orthorhombic MgScCrS4 (Imma) by DFT-r2SCAN → elastic stiffness constant C11 130 GPa, elastic stiffness constant C12 42.8 GPa, elastic stiffness constant C13 64.8 GPa, elastic stiffness constant C22 132 GPa, elastic stiffness constant C23 67.5 GPa, elastic stiffness constant C33 105 GPa
orthorhombic Sc2RhIrAl4 (Amm2) by DFT-r2SCAN → resistivity–mean free path product along the worst axis 14.1 ×10⁻¹⁶ Ω m²
orthorhombic EuInCl3 (Cmcm) by r²SCAN+rVV10 → net magnetization 1.40 μB/atom
tetragonal Y2Rh5As2 (P4/mmm) by DFT-r2SCAN → spectral width of the indefinite-permittivity range 0.00 eV, mean ε2 over 800–2500 nm (interband only, no Drude term) 46
Pd4GeSi3 (Pm) by DFT-r2SCAN → silicon 3p occupation number per atom 2.7, Si 3p-band center vs. EF (occupied states) -4.38 eV
tetragonal LiSiBO4 (I-4) by DFT-r2SCAN → E_hull 0.0 meV atom⁻¹, E_coh per atom 6.17 eV atom⁻¹, ρ 2.77 g cm⁻³
tetragonal K2MgCdAs2 (P-4m2) by QSGW → calculated direct gap Eg,dir 1.506 eV
rhombohedral La4Y3ScS8 (R-3m) by DFT-r2SCAN → spectral width of the indefinite-permittivity range 0.00 eV, mean ε2 over 800–2500 nm (interband only, no Drude term) 8.1
ScPSe4 (P-1) by r²SCAN+rVV10 → E_hull 0.0 meV atom⁻¹, E_coh per atom 3.96 eV atom⁻¹, ρ 4.30 g cm⁻³
orthorhombic Zr2SeS2 (Fddd), (0 1 2)-oriented surface by DFT-r2SCAN → electron work function 4.07 eV
tetragonal NaZn(OH)3 (P4_2bc) by DFT-r2SCAN → ΔEf -1.37 eV atom⁻¹
Sc6CoCu5 (Immm) by DFT-r2SCAN → average Sc Bader charge 1.48 e, average Co Bader charge -1.58 e, average Cu Bader charge -1.46 e
monoclinic SnW2O8 (P2/c) by r²SCAN shifted to the HSE06 gap → direct absorption edge (α = 1 μm⁻¹) 4.54 eV, calculated blueshift of the absorption onset from the bandgap 0.25 eV, direct absorption edge (α = 10 μm⁻¹) 5.06 eV, coefficient of direct absorption for 589 nm light 0.00 per μm, maximum theoretical PV efficiency for a 0.5-micrometer-thick absorber (direct absorption only) 0.0 %
monoclinic SrSb3 (C2/m) by r²SCAN+rVV10 → resistivity–mean free path product along the worst axis 163 ×10⁻¹⁶ Ω m²
orthorhombic Y5Ir2In4 (Pbam), (0 1 0)-oriented surface, top layer half a layer of Y, then In by DFT-r2SCAN → surface energy per unit area 1.15 J/m2
monoclinic Zr4S5 (C2/m) by DFT-r2SCAN → net magnetization 0.00 μB/atom
tetragonal ErCo2Ge2 (I4/mmm) by DFT-r2SCAN → orbital-resolved DOS at EF for Er 5d (eV⁻¹ per Er atom) 0.46, orbital-resolved DOS at EF for Co 3d (eV⁻¹ per Co atom) 0.66, orbital-resolved DOS at EF for Ge 4s (eV⁻¹ per Ge atom) 0.025, orbital-resolved DOS at EF for Ge 4p (eV⁻¹ per Ge atom) 0.19
gamma TiAl by DFT-PBEsol → lowest q = 0 optical phonon frequency ν_opt (minus sign if imaginary) 306.4 cm-1
hexagonal Pt2Si3 (P6_3/mmc) by DFT-r2SCAN → volume per atom 15.9 A^3/atom
tetragonal SrPd8Cu4 (I4/mmm) by DFT-r2SCAN (remark: metallic, and in good metals electrons carry most of the heat) → bulk-to-shear modulus ratio 2.84, longitudinal speed of sound 4.57 km/s, transverse sound velocity 2.24 km/s, Debye velocity 2.51 km/s, T_Debye 302 K, minimal lattice thermal conductivity (k_min) 0.82 W m-1 K-1
orthorhombic Mg3MoN4 (Pmn2_1) by DFT-HSE06 → calculated band gap 4.26 eV
hexagonal Ba3YTc2O9 (P6_3/mmc) by DFT-r2SCAN → ΔEf -2.73 eV atom⁻¹
orthorhombic In3GaN2As2 (Cmm2) by DFT-PBEsol → ΔEf 0.05 eV atom⁻¹
Ca3Ag2Au (P4/mmm) by DFT-r2SCAN (remark: metallic, and in good metals electrons carry most of the heat) → bulk-to-shear modulus ratio 2.62, longitudinal speed of sound 3.34 km/s, transverse sound velocity 1.68 km/s, Debye velocity 1.89 km/s, T_Debye 193 K, minimal lattice thermal conductivity (k_min) 0.44 W m-1 K-1